rhombohedral cesium lithium scandium bromide (CsLi<sub>2</sub>ScBr<sub>6</sub>) [R-3]
functional: DFT (PBEsol)
calculated energy gap: 3.25 eV

β-Al2TiO5 [Cmcm], Nb on Ti's site
functional: HSE06 hybrid DFT
remark: further charges may be stable
trap level E<sub>t</sub> − E<sub>v</sub> (+1/0): 3.88 eV
trap depth E<sub>c</sub> − E<sub>t</sub> (+1/0): 0.87 eV